Computed values

Calculations on intermetallic Ag2Tl [Cmcm] with LDA yield a cell volume of 227.8 Å³ and a number of atoms in the cell of 12. With MACE-MPA-0 (machine-learned potential), we obtain for HgCd3S2Se2 [Pmm2] a volume of the unit cell of 227.5 Å³, a number of atoms in the cell of 8 and a volume per atom of 28.44 Å³. With LDA, we obtain for GeSiC [P3m1] a unit cell volume (6 atoms) of 80.72 Å³. Calculations on the iron platinum nickel nitride FePtNi2N [P4/mmm] with MACE-MPA-0 (machine-learned potential) (remark: not the ground state) yield a cell volume V (Z = 1) of 55.15 Å³ and a volume per atom of 11.03 Å³. Calculations on the barium calcium sulfide BaCa2S3 [Immm] with PBEsol yield a cell volume V (Z = 2) of 318.6 Å³. Calculations on intermetallic CaIr2Zn4 [I4/mmm] with r2SCAN yield a unit cell volume (14 atoms) of 218.6 Å³ and a volume per atom of 15.61 Å³. With r2SCAN, we obtain for the indium aluminum phosphide In3AlP4 [Cm] a volume of the unit cell of 388.6 Å³ and a number of formula units Z of 2. Calculations on the niobium molybdenum beryllium silicide Nb4MoBeSi2 [I4/mcm] with r2SCAN yield a unit cell volume (Z = 4) of 487.0 Å³. Calculations on face-centered cubic Al with PBEsol (remark: doubtful) yield a unit cell volume (4 atoms) of 64.75 Å³. Calculations on intermetallic La2Pd2Sn [P4/mbm] with r2SCAN yield a unit cell volume of 247.8 Å³, a number of formula units Z of 2 and a volume per atom of 24.78 Å³. Calculations on intermetallic SrPd3Au2 [Cmmm] with MACE-MPA-0 (machine-learned potential) yield a cell volume V (12 atoms) of 243.7 Å³. With MACE-MPA-0 (machine-learned potential), we obtain for Ga4N2AsSb [P3m1] a unit-cell volume of 145.7 Å³ and a number of atoms in the cell of 8. Calculations on the yttrium manganese phosphide Y2Mn3P4 [Pnma] with r2SCAN+rVV10 yield a volume of the conventional unit cell (36 atoms) of 718.6 Å³. With r2SCAN, we obtain for the strontium lanthanum oxide Sr3La4O9 [R3] a unit-cell volume (hexagonal axes, 48 atoms) of 893.3 Å³. Calculations on intermetallic CoPd2Ni3 [Amm2] with EAM (force field) yield a unit-cell volume (Z = 2) of 149.1 Å³. With PBEsol, we obtain for the francium potassium chloride FrKCl2 [R-3m] a volume of the conventional unit cell (hexagonal axes) of 438.8 Å³, a number of formula units Z of 3 and a volume per atom of 36.57 Å³.